Calculated properties

cubic Ag2AlLi (No. 225) by DFT (PBEsol) → unit cell volume (Z = 4) 244.2 Å³
Hf3S3SeTe2 (P31m) by r²SCAN+D3(BJ) → unit cell volume 232.7 Å³, number of atoms in the cell 9
Al2O4Zn spinel (No. 227) by r²SCAN+rVV10 → unit cell volume (Z = 8) 524.2 Å³
tetragonal NbP (No. 109) by DFT (r2SCAN) → unit cell volume 127.7 Å³, number of atoms in the cell 8, volume per atom 15.96 Å³
B1 IRb by revPBE → volume of the unit cell (Z = 4) 458.6 Å³
tetragonal Al2Co2RhRuTa2 (No. 115) by PET-OMat-S (machine-learned potential) → cell volume V 113.7 Å³, number of formula units Z 1
tetragonal Ag2BeSnTe4 (No. 121) by r²SCAN+rVV10 → volume of the unit cell 477.0 Å³, number of atoms in the cell 16
CoPt2Pd (P-1) by DFT (PBEsol) → unit-cell volume 55.99 Å³, number of formula units Z 1, volume per atom 14.00 Å³